Calculated properties

Formula & Space group & Functional & Elastic constant C$_{11}$ [GPa] & Elastic constant C$_{12}$ [GPa] & Elastic constant C$_{13}$ [GPa] & Elastic constant C$_{33}$ [GPa] & Elastic constant C$_{44}$ [GPa] & Elastic constant C$_{66}$ [GPa] \\
\hline
SrBe$_2$N$_2$ & No. 140 & DFT-r2SCAN & 286 & 163 & 29.3 & 135 & 47.5 & 171 \\